Calculated properties

Q: What does r2SCAN give for NdPd2Si (Pnma)?
A: The elastic stiffness constant C44 is 35.8 GPa, the elastic stiffness constant C55 is 55.4 GPa and the elastic stiffness constant C66 is 33.8 GPa.